Computed values

L12 Ag3In; HSE06; conventional cell volume (4 atoms) 74.63 Å³; volume per atom 18.66 Å³
Ba4Al in I4/m, no. 87; HSE12s; unit cell volume 531.8 Å³; number of atoms in the cell 10
NaAgFeO2 in Cmc21, no. 36; PBE+U; unit cell volume 274.8 Å³; number of formula units Z 4
Mo2SSe2Te in P3m1, no. 156; rev-vdW-DF2; volume of the conventional unit cell (6 atoms) 125.0 Å³; volume per atom 20.84 Å³